When KFeHf2O6 (Amm2) is calculated with PBE, the unit cell volume (20 atoms) is 280.6 Å³.

When Ca2InRh3O8 (R3m) is calculated with r2SCAN, the unit cell volume (hexagonal axes, 42 atoms) is 535.5 Å³ and the volume per atom is 12.75 Å³.

When In6Se5S (Cm) is calculated with SevenNet-0+D3(BJ) (machine-learned potential), the unit cell volume (24 atoms) is 700.1 Å³.

We ran AM05 on NbVN (P4/nmm) and found that its unit cell volume (Z = 2) is 68.18 Å³ and its volume per atom is 11.36 Å³.

When Ni9RuAl2 (P4/mmm) is calculated with r2SCAN, the volume of the unit cell is 134.2 Å³, the number of formula units Z is 1 and the volume per atom is 11.18 Å³.

We ran HSE06 on KNaMoO4 (Pnma) and found that its unit-cell volume (Z = 4) is 483.6 Å³.

We ran PBEsol on CdZn4S5 (R3m) and found that its unit-cell volume (hexagonal axes) is 606.9 Å³, its number of formula units Z is 3 and its volume per atom is 20.23 Å³.

When CoPd (P-6m2) is calculated with PET-OMat-S (machine-learned potential), the volume of the unit cell (Z = 1) is 26.74 Å³.

We ran PET-OMat-S (machine-learned potential) on SrC2-I and found that its unit cell volume is 115.5 Å³ and its number of atoms in the cell is 6.

We ran r2SCAN on KMnGa2As (P4/mmm) and found that its conventional cell volume is 437.4 Å³, its number of atoms in the cell is 20 and its volume per atom is 21.87 Å³.

We ran HSE06 on TiNF (Pbcm) and found that its unit cell volume (Z = 4) is 124.8 Å³ and its volume per atom is 10.40 Å³.

When SiSn (P-3m1) is calculated with r2SCAN, the volume of the conventional unit cell is 217.0 Å³, the number of formula units Z is 4 and the volume per atom is 27.13 Å³.

When TaRu2Co (Pmm2) is calculated with SevenNet-l3i5 (machine-learned potential), the unit cell volume is 112.7 Å³ and the number of formula units Z is 2.

We ran AM05 on CaSnO3 (I4/mcm) and found that its cell volume is 256.6 Å³, its number of formula units Z is 4 and its volume per atom is 12.83 Å³.

We ran PET-OMAD-S (machine-learned potential) on AlPO4 (P63mc) and found that its unit-cell volume is 213.5 Å³, its number of formula units Z is 2 and its volume per atom is 17.79 Å³.

When K3MoSe4 (I-43m) is calculated with PBEsol, the unit cell volume (Z = 2) is 489.1 Å³.

We ran LDA on zincblende AlN and found that its volume of the unit cell (Z = 4) is 81.84 Å³.

When Nb4TaC5 (I4/m) is calculated with r2SCAN, the volume of the conventional unit cell is 224.5 Å³, the number of formula units Z is 2 and the volume per atom is 11.23 Å³.

When Mg2Pb4TeSSe4 (C2/m) is calculated with HSE06, the cell volume V is 644.5 Å³ and the number of formula units Z is 2.

We ran PBEsol on SrCa2O3 (Immm) and found that its cell volume V (12 atoms) is 186.1 Å³.

When Ag2CuAl4 (Imm2) is calculated with r2SCAN, the cell volume (14 atoms) is 217.1 Å³.

We ran HSEsol on Cs4CdHgBr2 (Amm2) and found that its cell volume V (16 atoms) is 808.9 Å³.

When LiHfZr2 (Pmm2) is calculated with PBEsol, the cell volume V (Z = 1) is 83.70 Å³.

When Au3PS4 (P-43m) is calculated with PET-OMAD-S (machine-learned potential), the volume of the conventional unit cell (8 atoms) is 163.6 Å³ and the volume per atom is 20.45 Å³.